First-principles data

BeNiSi [#216] by r²SCAN -> volume of the unit cell 141.2 Å³, number of atoms in the cell 12
LaYCo2CSi2 [Cm] by HSE06 -> volume of the unit cell 224.9 Å³, number of atoms in the cell 14
CuBiSeCl2 [Cmcm] by r2SCAN+D3(BJ) -> volume of the unit cell 452.7 Å³, number of atoms in the cell 20, volume per atom 22.64 Å³
Al$_3$MoSc$_4$ [#139] by r²SCAN -> volume of the unit cell 305.3 Å³, number of formula units Z 2
chalcopyrite AgFeSe2 [I-42d] by HSE06 -> volume of the unit cell (Z = 4) 394.4 Å³, volume per atom 24.65 Å³
BiNbLi$_2$O$_6$ [#148] by PBE -> volume of the unit cell (hexagonal axes) 347.4 Å³, number of atoms in the cell 30
MnNiAl2 [P-3m1] by r²SCAN -> volume of the unit cell (8 atoms) 109.4 Å³
GaFe$_2$ [#65] by MACE-MPA-0 (machine-learned potential) -> volume of the unit cell (Z = 2) 77.41 Å³